Compound; Space group; Theory; Result
PtSnNbS6; #8; PBE+D3(BJ); "cell volume 357.5 Å³; number of atoms in the cell 18"
Ti2ZnIn; P4/mmm; DFT-PBEsol; cell volume (Z = 1) 66.48 Å³
Mo4WSc; #12; PET-MAD-S 1.6 (machine-learned potential); cell volume (12 atoms) 196.8 Å³
Ca3AsBrCl2; #123; BLYP; cell volume (7 atoms) 208.8 Å³